ZrTeSe (P6_3mc, No. 186) / r2SCAN+rVV10 / E_hull: 12 meV/atom / cohesion energy: 5.03 eV per atom / DOS at the Fermi level: 0.06 per eV per atom / bare Sommerfeld coefficient: 0.39 mJ/(mol K²) / ρ: 5.69 g/cm³ / formation energy E_f calculated with spin–orbit coupling (SOC): -1.299 eV per atom
Mg4TiNb3N8 (R-3m, No. 166) / r2SCAN / E_hull: 67 meV/atom / cohesion energy: 5.63 eV per atom / DOS at the Fermi level: 0.27 per eV per atom / bare Sommerfeld coefficient: 10.4 mJ/(mol K²) / ρ: 5.41 g/cm³
La5AlS4 (I4/m) / r2SCAN+rVV10 / E_hull: 71 meV/atom / cohesion energy: 5.72 eV per atom / DOS at the Fermi level: 0.39 per eV per atom / bare Sommerfeld coefficient: 9.3 mJ/(mol K²) / ρ: 5.28 g/cm³
WIr8 (I4/mmm) / r2SCAN / E_hull: 0.0 meV/atom / cohesion energy: 7.39 eV per atom / DOS at the Fermi level: 0.66 per eV per atom / bare Sommerfeld coefficient: 14.04 mJ/(mol K²) / ρ: 22.14 g/cm³ / formation energy E_f calculated with spin–orbit coupling (SOC): -0.167 eV per atom
Sc6GaTe5 (C2/m, No. 12) / r2SCAN+rVV10 / E_hull: 20 meV/atom / cohesion energy: 4.65 eV per atom / DOS at the Fermi level: 0.55 per eV per atom / bare Sommerfeld coefficient: 15.6 mJ/(mol K²) / ρ: 5.49 g/cm³ / formation energy E_f calculated with spin–orbit coupling (SOC): -1.240 eV per atom
Y2Pt4InGe3 (P-4m2, No. 115) / r2SCAN / E_hull: 60 meV/atom / cohesion energy: 5.42 eV per atom / DOS at the Fermi level: 0.53 per eV per atom / bare Sommerfeld coefficient: 12.4 mJ/(mol K²) / ρ: 11.27 g/cm³ / formation energy E_f calculated with spin–orbit coupling (SOC): -0.901 eV per atom
La3AgO (Pnma, No. 62) / r2SCAN+rVV10 / E_hull: 20 meV/atom / cohesion energy: 5.07 eV per atom / DOS at the Fermi level: 0.67 per eV per atom / bare Sommerfeld coefficient: 7.85 mJ/(mol K²) / ρ: 7.07 g/cm³
CrFe2AlB4 (Pmmm, No. 47) / r2SCAN / E_hull: 27 meV/atom / cohesion energy: 5.45 eV per atom / DOS at the Fermi level: 0.32 per eV per atom / bare Sommerfeld coefficient: 6.00 mJ/(mol K²) / ρ: 5.69 g/cm³
Pd2NbIn (P4/mmm) / r2SCAN / E_hull: 74 meV/atom / cohesion energy: 4.64 eV per atom / DOS at the Fermi level: 0.65 per eV per atom / bare Sommerfeld coefficient: 6.12 mJ/(mol K²) / ρ: 10.41 g/cm³
Y2Ni6B (Fm-3m) / r2SCAN / E_hull: 80 meV/atom / cohesion energy: 5.06 eV per atom / DOS at the Fermi level: 0.29 per eV per atom / bare Sommerfeld coefficient: 6.21 mJ/(mol K²) / ρ: 7.65 g/cm³
Cr3MoSe8 (Pm, No. 6) / r2SCAN+rVV10 / E_hull: 129 meV/atom / cohesion energy: 3.82 eV per atom / DOS at the Fermi level: 0.10 per eV per atom / bare Sommerfeld coefficient: 3.0 mJ/(mol K²) / ρ: 6.04 g/cm³
LaRh2As2 (I4/mmm, No. 139) / r2SCAN / E_hull: 77 meV/atom / cohesion energy: 5.10 eV per atom / DOS at the Fermi level: 0.90 per eV per atom / bare Sommerfeld coefficient: 10.60 mJ/(mol K²) / ρ: 8.60 g/cm³
Sc3P (Pnma, No. 62) / r2SCAN / E_hull: 0.0 meV/atom / cohesion energy: 4.76 eV per atom / DOS at the Fermi level: 0.53 per eV per atom / bare Sommerfeld coefficient: 5.00 mJ/(mol K²) / ρ: 3.34 g/cm³
Sr4Ag3Al (Pmm2, No. 25) / r2SCAN / E_hull: 36 meV/atom / cohesion energy: 2.67 eV per atom / DOS at the Fermi level: 0.75 per eV per atom / bare Sommerfeld coefficient: 14.24 mJ/(mol K²) / ρ: 4.51 g/cm³
SrZr2Pt2 (I4/mmm, No. 139) / r2SCAN / E_hull: 69 meV/atom / cohesion energy: 5.81 eV per atom / DOS at the Fermi level: 0.52 per eV per atom / bare Sommerfeld coefficient: 6.10 mJ/(mol K²) / ρ: 9.21 g/cm³ / formation energy E_f calculated with spin–orbit coupling (SOC): -0.896 eV per atom
BaCoC (Pnma, No. 62) / r2SCAN / E_hull: 121 meV/atom / cohesion energy: 4.75 eV per atom / DOS at the Fermi level: 0.54 per eV per atom / bare Sommerfeld coefficient: 3.78 mJ/(mol K²) / ρ: 5.95 g/cm³
CaHfCu4Al2 (P-6m2, No. 187) / r2SCAN / E_hull: 50 meV/atom / cohesion energy: 4.18 eV per atom / DOS at the Fermi level: 0.43 per eV per atom / bare Sommerfeld coefficient: 8.08 mJ/(mol K²) / ρ: 6.63 g/cm³ / formation energy E_f calculated with spin–orbit coupling (SOC): -0.280 eV per atom
TiTaMoRh (F-43m) / r2SCAN / E_hull: 25 meV/atom / cohesion energy: 6.43 eV per atom / DOS at the Fermi level: 0.36 per eV per atom / bare Sommerfeld coefficient: 3.40 mJ/(mol K²) / ρ: 11.37 g/cm³ / formation energy E_f calculated with spin–orbit coupling (SOC): -0.504 eV per atom
CaPdAu6 (P4/mmm) / r2SCAN / E_hull: 79 meV/atom / cohesion energy: 3.64 eV per atom / DOS at the Fermi level: 0.35 per eV per atom / bare Sommerfeld coefficient: 6.56 mJ/(mol K²) / ρ: 15.23 g/cm³ / formation energy E_f calculated with spin–orbit coupling (SOC): -0.299 eV per atom
Hf2MoZn (P4/mmm, No. 123) / r2SCAN / E_hull: 55 meV/atom / cohesion energy: 5.10 eV per atom / DOS at the Fermi level: 0.86 per eV per atom / bare Sommerfeld coefficient: 8.08 mJ/(mol K²) / ρ: 12 g/cm³ / formation energy E_f calculated with spin–orbit coupling (SOC): -0.150 eV per atom
PdPt5Sb2 (Pbam, No. 55) / r2SCAN / E_hull: 101 meV/atom / cohesion energy: 4.89 eV per atom / DOS at the Fermi level: 0.47 per eV per atom / bare Sommerfeld coefficient: 8.96 mJ/(mol K²) / ρ: 16.05 g/cm³ / formation energy E_f calculated with spin–orbit coupling (SOC): -0.151 eV per atom
Mg5Ga4Al (P4/mmm, No. 123) / r2SCAN / E_hull: 51 meV/atom / cohesion energy: 2.45 eV per atom / DOS at the Fermi level: 0.34 per eV per atom / bare Sommerfeld coefficient: 7.9 mJ/(mol K²) / ρ: 3.84 g/cm³
KCuScS3 (P2_1/m, No. 11) / r2SCAN / E_hull: 48 meV/atom / cohesion energy: 4.34 eV per atom / DOS at the Fermi level: 0.56 per eV per atom / bare Sommerfeld coefficient: 7.92 mJ/(mol K²) / ρ: 2.97 g/cm³
Ba3CoN2F (P4/mmm, No. 123) / r2SCAN / E_hull: 84 meV/atom / cohesion energy: 4.32 eV per atom / DOS at the Fermi level: 0.32 per eV per atom / bare Sommerfeld coefficient: 5.25 mJ/(mol K²) / ρ: 5.74 g/cm³